First-principles data

When triclinic SrCl6F2 (#2) is calculated with r²SCAN+rVV10, the unit cell volume (Z = 1) is 217.7 Å³ and the volume per atom is 24.19 Å³.
When Na3LiCl3Br (P4/mmm) is calculated with BEEF-vdW, the unit-cell volume (8 atoms) is 183.6 Å³.
When rock-salt RaSe (Fm-3m) is calculated with SCAN+rVV10, the unit-cell volume (8 atoms) is 314.3 Å³.
We ran HSE06+D3 on γ′-GaSe and found that its cell volume (hexagonal axes, 12 atoms) is 301.4 Å³.